First-principles data

According to r²SCAN, BeCu2GeS4 (space group #82) (-1.5% biaxial strain parallel to (001)) has a strong-absorption onset (α = 10 μm⁻¹) of 2.026 eV, a reflectivity at 589 nm of 33.70 %, an index of refraction at 589 nm of 3.602, an absorption index k at 589 nm of 0.743, an index of refraction at 193 nm of 2.311 and an absorption index k at 193 nm of 1.376.
According to r²SCAN, LiAlGeSi6As2 (space group #156) has a density of 3.03 g cm⁻³, an E_compound − E_competing phases of 56 meV/atom and a cohesive energy of 4.07 eV per atom.
According to r²SCAN, Ca2Zn7Ga (space group P-4m2) has a volume-normalised absorption cross-section of a small spherical particle in water over 400–700 nm of 23 μm²/μm³ and a volume-normalised absorption cross-section of a small spherical particle in water over 700–1350 nm of 3.6 μm²/μm³.
According to r²SCAN, Mg2Ga2Al3 (space group #12) has a real relative permittivity (n² − k²) at 633 nm of -15 and an imaginary part of the dielectric function at 633 nm of 46.
At the HSE06 level, the (311) facet of Sr8N4S (space group #216) (outermost layer half a plane of Sr, subsurface Sr and Sr, from the bulk band edges) shows a surface electron affinity χ of 1.34 eV.
According to PBEsol with spin–orbit coupling, ThNiSi (space group #109) has a temperature coefficient of resistance (TCR) at room temperature of 0.36 % per K, a volume resistivity at 77 K of 17 μΩ·cm, an electrical resistivity ρ at room temperature of a 8 nm wire oriented along the most favourable of the three axes of 100 μΩ·cm, a current-weighted carrier mean free path ℓ (300 K) of 2.0 nm, a Drude scattering time τ at room temperature of 6.3 fs and an electronic thermal conductivity κ_e at room temperature estimated using the Wiedemann-Franz law of 7.8 W/(m K).
According to r2SCAN+rVV10 with HSE06 band edges, Fe replacing Te in TeSe2 (space group #166) (remark: further charges may be stable) has a no. of unpaired electrons for defect charge +1 of 3 and a no. of unpaired electrons for defect charge -1 of 5.
According to r2SCAN+rVV10, Zr2In2Si3Te (space group #11) has a density of 6.00 g cm⁻³, a cohesive energy of 4.85 eV per atom and a N(E_F) of 0.26 per eV per atom.
According to HSE06, ordered Sn0.5Si0.5O2 (space group #141) has a calculated smallest direct band-gap energy E_g,dir of 4.25 eV.
According to r²SCAN, Cu3Cr3Te8 (space group #166) has an average volume per atom of 24.9 Å³/atom.
At the Meep, on r2SCAN level, Sc7Sn3N2 (space group #139) shows a wire-grid polarizer extinction ratio at 365 nm of 27.3 dB and a wire grid polarizer transmission (365 nm) of 65 %.
At the r2SCAN shifted to the HSE06 gap level, Eu6TeO12 (space group #148) shows a n(0) of 2.03, an optical dielectric constant of 4.14, an index of refraction at 589 nm of 2.12, a zero-frequency electronic birefringence Δn(0) of 0.092, a birefringence Δn at 589 nm of 0.103 and an Abbe number of 14.
At the HSE06 with spin–orbit coupling level, CB electrons in K3YF6 (space group #14) shows a max. power factor/τ (T = 600 K) of 8.9 ×10¹⁰ W/(m K² s) and a max. power factor/τ (T = 900 K) of 16 ×10¹⁰ W/(m K² s).
According to r2SCAN+rVV10, Rb2PbThSe4 (space group #10) has an E_hull of 0.0 meV/atom, a cohesive energy of 4.28 eV per atom, a density of 5.83 g cm⁻³ and a heat of formation with spin-orbit effects included of -1.514 eV per atom.
According to r²SCAN, Ba2YZn6 (space group #191) has an electric field gradient (EFG) V_zz at zinc nuclei of 6.26 ×10²¹ V/m², an EFG asymmetry parameter η at the Zn site of 0.11, a modulus of the zinc nuclear quadrupole coupling e²Qq/h of 18.5 MHz and a highest Zn NQR frequency of 5.52 MHz.
At the r²SCAN level, recoil-free γ-ray resonance absorption by iridium-193 in V2IrPd3 (space group #25) shows an Ir Mössbauer shift δ (w.r.t. Ir metal) of 0.97 mm/s.
According to r²SCAN, MgRuZn (space group #74) has an electron-phonon coupling parameter of 0.446 and a mean free path of electrons at room temperature of 7.770 nm.
At the r²SCAN level, ZrNbO4F (space group #17) shows an energy offset between the first and second valence bands of 0.00 eV.
According to HSE06, NaBi2USe6 (space group R3) has a calculated energy gap of 1.60 eV.
According to r²SCAN, Y2AgAu4Al3 (space group #115) has a d_NN(Au–Al) of 2.43 Å, a d_NN(Ag–Au) of 2.69 Å and a d_NN(Y–Au) of 3.22 Å.
According to r²SCAN, Ce2PaO6 (space group P-3m1) has a net magnetization of 0.11 μB per atom.
At the r²SCAN level, CuAgZn (space group #44) shows a real relative permittivity (n² − k²) at 633 nm of -19 and an imaginary part of the dielectric function at 633 nm of 3.3.
At the r²SCAN level, Ba2AgZn2 (space group #12) shows a calculated energy gap of 0.00 eV.
According to r²SCAN, Mg2Ru2Ga (space group #127) has a local magnetic moment on Ru of 0.73 Bohr magnetons.